r2SCAN+rVV10 gives scheelite-type calcium selenate a total magnetic moment of 0.00 μB/formula unit.

r2SCAN+U gives Sr2PaNpO6 (P21/c) a magnetic moment of 4.0 μB per formula unit.